Calculated properties

Crystal & Space group & System & Functional & Volume [Å³ per atom] \\
\hline
Cu$_2$Nb$_3$ & I4/mmm & - & mBEEF & 15.3 \\
Si2HCl5 & P21/c & +2.4% uniaxial strain along [001] & r²SCAN+D3(BJ) & 26.5 \\